First-principles data

Formula & Space group & Case & Functional & Remark & Enthalpy of formation [eV per atom] \\
\hline
hexagonal Cu3Mg3Y & P6_3/m, hexagonal & - & r2SCAN & - & -0.1 \\
triclinic AgScSe4Sn2 & P1, triclinic & - & r2SCAN & - & -0.8 \\
orthorhombic InLa2Zn & Pmm2, orthorhombic & - & r2SCAN & - & -0.5 \\
orthorhombic SnSb (tin antimonide) & Pmna, orthorhombic & - & AM05 & doubtful: it includes the strain energy of another functional's geometry & 0.1 \\
trigonal K3Nb2O8Y & P-3m1, trigonal & - & r²SCAN+D3(BJ)-ATM & - & -2.9 \\
Cd0.938Sn0.062S & P6_3mc, hexagonal & random substitutional alloy & r²SCAN+rVV10 & - & -0.7 \\
trigonal C2Cr3N4Nb3 & P3m1, trigonal & - & PBEsol & - & -0.6 \\
cubic Cu3LiSe4Zr & P-43m, cubic & - & HSE06 & - & -0.9 \\
tetragonal InNb2V & P4/mmm, tetragonal & - & r2SCAN & - & 0.0 \\
monoclinic Br8Fe2LiTl & C2/m, monoclinic & - & r²SCAN+U+rVV10 & - & -0.9 \\
Ti3Al2O & P4132 & - & r2SCAN & - & -1.3 \\
Bi2Cu2Al2S3Cl8 & P63/m & - & r²SCAN+rVV10 & - & -1.2 \\